Simulation summary

formula	space group	method	colour CIELAB (L*)	colour CIELAB (a*)	colour CIELAB (b*)	colour CIELAB (C*)
MgPt₄	I4/m	DFT-r2SCAN	85	0.00	0.00	0.00